DFT results

Fm-3m Li2O(111) on P63/mmc InGaO3(0001) / r2SCAN+rVV10 with HSE06 band edges / valence band lineup (Li$_{2}$O measured from InGaO$_{3}$): 2.73 eV / conduction band lineup (Li$_{2}$O measured from InGaO$_{3}$): 6.10 eV
rhombohedral Ni$_{2}$YCe$_{2}$Si$_{2}$ (R$\bar{3}$m, #166) / r2SCAN / hyperbolic window width: 0.00 eV / absorptive part ε$_{2}$ of the interband dielectric function averaged from 800 to 2500 nm: 41
3R-MoSeS, $\mathrm{S_{Mo}}$ defect / r2SCAN+rVV10 with HSE06 band edges / zero-phonon transition energy for electron capture by the q = 0 defect: 0.75 eV / lattice reorganization energy λ (e⁻ capture, initial q = 0): 0.03 eV / PL peak position for radiative electron capture by the 0 charge state: 0.71 eV / PL band width W(300 K) for electron capture by the 0 state: 0.10 eV
monoclinic Pd$_{7}$Mg$_{3}$P$_{4}$ (C2/m, #12) / r2SCAN / color coordinate L*: 72 / a*: 4 / b* value: 1 / colour coordinate C* (CIELAB): 4
monoclinic CoTlKCl$_{4}$ (P2$_{1}$/m, #11) / r2SCAN+U+rVV10 / electron effective mass: 33.00 mₑ
monoclinic Mo$_{2}$NbTi$_{8}$ (C2/m, #12) / r2SCAN / V/N: 16.9 Å³/atom
B20 RhGe (P213) / r2SCAN with spin–orbit coupling (remark: The undoped crystal's own electrons and holes change the coefficient by 10 μV/K or more up to 10²¹ per cm³ at 300 K, up to 10²¹ at 600 K and up to 10²¹ at 900 K, and the second set's often at heavier doping and lower temperature too. Those values hang on the overlap, and on giving electrons and holes the same relaxation time. HSE06 gives these bands no gap) / Seebeck coefficient S (undoped, DOS scattering, 300 K): -16 μV/K / Seebeck coefficient S (undoped, DOS scattering, 600 K): -29 μV/K / Seebeck coefficient S (undoped, DOS scattering, 900 K): -36 μV/K
monoclinic CoBa$_{2}$O$_{4}$ (P2$_{1}$/c, #14) / r2SCAN+U and HSE06 / ε$_{inf}$: 4.12 / ε$_{0}$ − ε$_{∞}$: 13.0 / refractive index: 2.03 / Δn: 0.085 / optical reflectivity at photon energies below E$_{g}$: 0.115 / α$_{el}$: 14.5 Å³ per formula unit
monoclinic CdCu$_{2}$SiSTe$_{2}$Se (Cm, #8), strained +1.2% in shear between [100] and [010] / AM05 / strain energy: 0.155 meV atom⁻¹ / shear stress: 0.170 GPa
SrCaZnSbAs (Cmc21) / r2SCAN+rVV10 / formation energy relative to the convex hull: 21 meV atom⁻¹ / cohesive energy of the solid: 3.42 eV/atom / density: 4.74 g/cm3 / formation enthalpy with spin-orbit coupling: -1.080 eV/atom
hexagonal Sn$_{2}$Al$_{3}$AgCa$_{3}$ (P$\bar{6}$2m, #189) / r2SCAN / 3d-projected local density of states at the Fermi level per eV per calcium atom: 0.16 / 4d-projected local density of states at the Fermi level per eV per silver atom: 0.065 / 3p-projected local density of states at the Fermi level per eV per aluminum atom: 0.20 / 5s-projected local density of states at the Fermi level per eV per tin atom: 0.038 / 5p-projected local density of states at the Fermi level per eV per tin atom: 0.20
B11 ZrAg (P4/nmm) / B3LYP / lattice parameter along the a axis: 3.522 Å / c-axis lattice parameter: 6.731 Å; vs observed: a = 3.471, c = 6.603 Å (B11)